{"formula": "CaCr₂B₆", "sg": "Immm, No. 71", "xc": "r2SCAN", "cell volume (18 atoms) [Å³]": 166.9}
{"formula": "W₂Pt", "sg": "I4/mcm, No. 140", "xc": "N12", "unit-cell volume (12 atoms) [Å³]": 193.0, "volume per atom [Å³]": 16.08}
{"formula": "RbCaBiBr6", "sg": "P312", "xc": "r²SCAN+rVV10", "unit cell volume [Å³]": 342.4, "number of formula units Z": 1}
{"formula": "rocksalt SnS", "xc": "r²SCAN+rVV10", "conventional cell volume [Å³]": 193.0, "number of formula units Z": 4, "volume per atom [Å³]": 24.12}